Computed values

crystal	symmetry	functional	result
monoclinic ClI8Pa2	C2/m	r²SCAN+rVV10	Pa spin moment magnitude (with SOC) 0.38 μ_B; net spin moment with SOC 0.82 μB per formula unit
tetragonal Mo4O12Pa	I4/mmm	r²SCAN+U	Pa spin moment magnitude (with SOC) 0.15 μ_B; Mo spin moment magnitude (with SOC) 0.74 μ_B; net spin moment with SOC 4.98 μB per formula unit
monoclinic HfO5SrV	C2/c	r²SCAN+U	V spin moment magnitude (with SOC) 0.73 μ_B; net spin moment with SOC 1.00 μB per formula unit
diaboleite (Cl2CuH4O4Pb2)	-	r²SCAN+rVV10	Cu spin moment magnitude (with SOC) 0.69 μ_B
monoclinic AmI2	P21/c	r²SCAN+rVV10	Am spin moment magnitude (with SOC) 6.57 μ_B; net spin moment with SOC 6.87 μB per formula unit
triclinic Mn2O20Ta6Zn3	P1	r²SCAN+U	Mn spin moment magnitude (with SOC) 4.14 μ_B
orthorhombic CoO5Sr2Tl	Cmc21	r²SCAN+U	Co spin moment magnitude (with SOC) 2.75 μ_B
orthorhombic BaCuPuS3	Cmcm	r²SCAN	Pu spin moment magnitude (with SOC) 4.54 μ_B; net spin moment with SOC 4.86 μB per formula unit
tetragonal PdPt8	I4/mmm	r²SCAN	Pd spin moment magnitude (with SOC) 0.00 μ_B; Pt spin moment magnitude (with SOC) 0.00 μ_B; net spin moment with SOC 0.00 μB per formula unit
K2SrNpBr8	P2/m	r²SCAN+rVV10	Np spin moment magnitude (with SOC) 2.82 μ_B; net spin moment with SOC 2.88 μB per formula unit
LiSr3Os2O9	P-3m1	r²SCAN	Os spin moment magnitude (with SOC) 0.83 μ_B
tetragonal FePt2V	P4/mmm	r²SCAN	V spin moment magnitude (with SOC) 2.04 μ_B; Fe spin moment magnitude (with SOC) 3.11 μ_B; Pt spin moment magnitude (with SOC) 0.16 μ_B; net spin moment with SOC 0.99 μB per formula unit